Task: estimate the r2SCAN+rVV10 result for Mg3Sb4Si(BF4)4F18 (R3).
Answer: net magnetic moment 0.00 μB per formula unit

Q: What does HSE06 give for Sr2AlSbO6 (Fm-3m)?
A: The total magnetic moment is 0.00 μB/formula unit.

Q: What does PBE give for Cr2Fe6P3 (Pmmn) (remark: another spin order may be lower)?
A: The total spin moment is 4.31 μB/formula unit.

Q: What does PBE0 give for NaOH·H2O (Cc)?
A: The total magnetic moment is 0.00 μB per formula unit.

Task: estimate the r2SCAN result for Rb3MgTiBr9 (P3m1).
Answer: total magnetic moment 0.00 μB/formula unit

Task: estimate the r2SCAN result for BaMnAsF (P4/nmm).
Answer: total moment μ_tot 0.00 μB per formula unit

Task: estimate the r2SCAN result for Mg2Rh2Al (P4/mmm).
Answer: total magnetic moment 0.00 μB per formula unit

Q: What does r2SCAN give for CuMg4Zn12Be2AlTe20 (I-4)?
A: The magnetic moment per formula unit is 0.00 μB.

Task: estimate the r2SCAN result for LaPuZn2 (P4/mmm).
Answer: net magnetic moment 0.00 μB per formula unit

Q: What does r2SCAN give for CaRh5As3 (Cmcm)?
A: The total moment μ_tot is 0.00 μB per formula unit.

Task: estimate the r2SCAN result for GdOs3B2 (P6/mmm).
Answer: net moment per formula unit 6.70 μB

Task: estimate the rev-vdW-DF2 result for Fe3Sn (Fm-3m).
Answer: magnetic moment per formula unit 5.94 μB

Q: What does r2SCAN give for BaSr2Mn2Si4O14 (C2)?
A: The net moment m per formula unit is 8.00 μ_B.

Task: estimate the r2SCAN result for Sc2SbP (P63/mmc).
Answer: total spin moment per formula unit 0.00 μB

Q: What does r2SCAN give for RbKPbBr4 (Imma)?
A: The net moment per formula unit is 0.00 μB.

Q: What does r2SCAN give for ThPdSn (P-62m)?
A: The net moment per formula unit is 0.00 μB.

Task: estimate the r2SCAN+rVV10 result for Sb4Se5S (Pmn2_1).
Answer: total magnetic moment 0.00 μB/formula unit

Task: estimate the HSEsol result for In32Sn7TeS32 (P1).
Answer: total magnetic moment per formula unit 0.00 μB

Task: estimate the PBE result for PbSeS6 (C2).
Answer: magnetic moment per formula unit 0.00 μB

Q: What does r2SCAN+rVV10 give for rhombohedral Ba2BiTaO6?
A: The magnetic moment is 0.00 μB per formula unit.

Task: estimate the rMS-RPBEl result for WHfVO6 (P312) (remark: not the ground state).
Answer: total magnetic moment per formula unit 3.00 μB

Q: What does LDA give for CrIr3 (Pm-3m)?
A: The magnetic moment is 1.03 μB/formula unit.

Q: What does r2SCAN give for V2WC3 (P6_3/mmc)?
A: The magnetic moment is 0.00 μB per formula unit.

Q: What does r2SCAN give for TiGe (Pnma)?
A: The total magnetic moment is 0.00 μB/formula unit.